{"formula": "WNiMg₂O₆", "sg": "P2₁/c", "xc": "r2SCAN+U", "stiffness matrix element C46 [GPa]": -1.3}